Simulation summary

Crystal, Symmetry, Method, Result
Al2 Nb1 Ni8 Rh1, P4/mmm, r²SCAN, "electrons per atom (filled shells, Nb 4d) 4.2; band centre from the Fermi level (filled shells, Nb 4d) -3.60 eV; electrons per atom (filled shells, Ni 3d) 8.8; band centre from the Fermi level (filled shells, Ni 3d) -2.02 eV; electrons per atom (filled shells, Rh 4d) 8.3; band centre from the Fermi level (filled shells, Rh 4d) -3.50 eV"
Au2 La2 Sn1, P4/mbm, r²SCAN, "electrons per atom (filled shells, La 5d) 2.2; band centre from the Fermi level (filled shells, La 5d) -2.66 eV; electrons per atom (filled shells, La 4f) 0.2; band centre from the Fermi level (filled shells, La 4f) -2.20 eV; electrons per atom (filled shells, Au 5d) 9.5; band centre from the Fermi level (filled shells, Au 5d) -5.13 eV"
Hf5S8, R-3m, r²SCAN, "electrons per atom (filled shells, Hf 5d) 2.9; electrons per atom (filled shells, S 3p) 4.6; band centre from the Fermi level (filled shells, S 3p) -4.71 eV"
SC16 GaAs, Pa-3, r²SCAN, "electrons per atom (filled shells, Ga 4s) 1.1; band centre from the Fermi level (filled shells, Ga 4s) -6.99 eV; electrons per atom (filled shells, Ga 4p) 1.8; electrons per atom (filled shells, As 4s) 1.5; band centre from the Fermi level (filled shells, As 4s) -11.11 eV; electrons per atom (filled shells, As 4p) 3.6"
Au1 Ba1 Ge2, Cmcm, r²SCAN, "electrons per atom (filled shells, Ge 4p) 3.1; band centre from the Fermi level (filled shells, Ge 4p) -2.73 eV"
Er1 K3 O7 Si2, P6₃/mcm, r²SCAN, "electrons per atom (filled shells, K 3p) 6.0; band centre from the valence band top (filled shells, K 3p) -11.98 eV; electrons per atom (filled shells, Er 5d) 1.3; band centre from the valence band top (filled shells, Er 5d) -2.76 eV; electrons per atom (filled shells, Si 3p) 0.9; band centre from the valence band top (filled shells, Si 3p) -3.72 eV"
Tl5Se2Br, I4/mcm, r2SCAN+rVV10, "electrons per atom (filled shells, Tl 6s) 1.8; band centre from the valence band top (filled shells, Tl 6s) -5.19 eV; electrons per atom (filled shells, Tl 6p) 1.1; electrons per atom (filled shells, Se 4p) 4.5; band centre from the valence band top (filled shells, Se 4p) -2.28 eV; electrons per atom (filled shells, Br 4p) 5.3"
Zr4AgAuN2, Amm2, r²SCAN, "electrons per atom (filled shells, Zr 4d) 2.8; band centre from the Fermi level (filled shells, Zr 4d) -2.74 eV; electrons per atom (filled shells, Ag 4d) 9.7; band centre from the Fermi level (filled shells, Ag 4d) -5.24 eV; electrons per atom (filled shells, Au 5d) 9.5; band centre from the Fermi level (filled shells, Au 5d) -4.92 eV"